yttrium copper germanide Y₂CuGe₄ (No. 38); r2SCAN meta-GGA; real permittivity ε′ at 633 nm -1.1; imaginary relative permittivity (2nk) at 633 nm 23
C2H12Cl4N6Zn (P-1); HSE06 hybrid DFT; calculated band gap 6.3 eV
intermetallic La₂Ir (No. 164); r²SCAN+rVV10; DOS at E_F with SOC 0.79 per eV per atom; cohesive energy per atom with spin-orbit coupling (SOC) 5.62 eV per atom
Y2RuFe3 (P63/mmc), (10-10) surface, 13.1 Å film; HSE06 hybrid DFT; magnetic moment per atom 1.3 Bohr magnetons per atom
NaGdPo₂ (No. 166); r²SCAN+rVV10; in-plane (ab) hole effective mass 0.40 m_e; effective mass of holes in the c direction 2.1 m_e
copper manganese oxide CuMn₄O₈ (No. 12); HSE06 hybrid DFT; calculated band gap 2.5 eV
zirconium(IV) sulfide (ZrS₂) (No. 186), at 300 K; r²SCAN+rVV10; κ_L,a 15 W m-1 K-1; phonon thermal conductivity along b 15 W m-1 K-1; lattice part of the thermal conductivity along c 2.3 W m-1 K-1; vs lab value: ZrS2 (P-3m1): thermal conductivity = 2.22 W/(m K)
cerium magnesium sulfide CeMgS₃ (No. 11); r2SCAN meta-GGA; convex hull distance ΔE_hull 74 meV/atom; crystal binding energy relative to isolated atoms 4.75 eV per atom; ρ 4.06 g cm⁻³
intermetallic NbV₂Ir (No. 131); r2SCAN meta-GGA; resistivity × MFP, worst axis 13.8 ×10⁻¹⁶ Ω m²
intermetallic NiCo (No. 51), at 9 GPa; GGA-PBEsol; magnetic moment per atom 1.2 Bohr magnetons per atom; vs lab value: Co0.5Ni0.5 (alloy, Fm-3m) at ambient pressure: saturation moment per atom = 1.14 μB
sodium tantalum sulfide NaTaS₆ (No. 9); r2SCAN meta-GGA; main component V_zz of the EFG tensor at Na -0.50 ×10²¹ V/m²; η_Q(Na) 0.73; size of the Na NMR quadrupolar coupling C_Q 1.25 MHz; position of the highest-frequency peak in the sodium NQR spectrum 0.677 MHz; main component V_zz of the EFG tensor at Ta 9.92 ×10²¹ V/m²; η_Q(Ta) 0.57
Pd2Sn4Sb (R-3m); r2SCAN meta-GGA; formation enthalpy -0.2 eV per atom
potassium zinc hydride K₃ZnH₅ (No. 140); r2SCAN meta-GGA; static relative permittivity 8
In₂SiS₃ (No. 2), freestanding sheet, 1 layer; rVV10; cleavage energy E_cl 0.4 J m-2
zinc(II) sulfide (ZnS) (No. 136); HSE06 hybrid DFT; calculated E_g (direct) 3.57 eV; vs lab value: ZnS (β, F-43m): band gap = 3.6 eV (0 K)
lanthanum copper arsenide LaCu₄As₃ (No. 123); r2SCAN meta-GGA; number of electrons in occupied 5d states per La atom 2.1; number of electrons in occupied 4f states per La atom 0.2; barycentre of the filled part of the La 4f band referenced to the Fermi energy -1.71 eV; number of electrons in occupied 3d states per Cu atom 9.7; barycentre of the filled part of the Cu 3d band referenced to the Fermi energy -3.21 eV; number of electrons in occupied 4s states per As atom 1.6
Y2TiIr2 (C2/c); r2SCAN meta-GGA; volume-normalised absorption cross-section of a small spherical particle in water over 400–700 nm 14 μm²/μm³; volume-normalised absorption cross-section of a small spherical particle in water over 700–1350 nm 5.9 μm²/μm³
intermetallic Ti₄Cu₂In₅ (No. 10); r2SCAN meta-GGA; Ti 3d PDOS at E_F (states/eV/Ti atom) 0.81; Cu 3d PDOS at E_F (states/eV/Cu atom) 0.11; In 5s PDOS at E_F (states/eV/In atom) 0.019; In 5p PDOS at E_F (states/eV/In atom) 0.14
zirconium iridium rhodium arsenide Zr₄IrRh₃As₄ (No. 215); PET-OMAD-S+D3(BJ) (machine-learned potential); v_L (polycrystal) 5.547 km/s; shear sound speed (polycrystalline) 2.692 km/s; elastic-constant Debye temperature T_D 344.1 K
barium silver phosphide BaAg₂P₂ (No. 139); PET-OMat-S (machine-learned potential); volume 22 Å3/atom
platinum monoboride (PtB) (No. 164); PBEsol + spin-orbit coupling; λ 0.10; share of the total EPC constant due to the three lowest-frequency phonon branches 62 %; superconducting transition temperature 0.00 K; T_c^aniso 0.00 K; electronic specific heat coefficient γ including electron-phonon enhancement 0.47 mJ/(K² mol of formula units); total density of states at E_F (spin up + spin down) 0.09 per eV per atom
amorphous Zn₀.₆Ti₀.₄O₁.₀₂N₀.₂₅/4H-SiC; r²SCAN with hybrid band edges (remark: a learned potential made the glass); valence-edge offset (barrier for holes) 1.354 eV
YFe₂GeSi (No. 107); r2SCAN meta-GGA; volume-normalised absorption cross-section of a small spherical particle in water over 400–700 nm 17 μm²/μm³; volume-normalised absorption cross-section of a small spherical particle in water over 700–1350 nm 6.2 μm²/μm³
intermetallic Y₄Mg₅Sn₆ (No. 36); r2SCAN meta-GGA; DOS at E_F with SOC 0.10 per eV per atom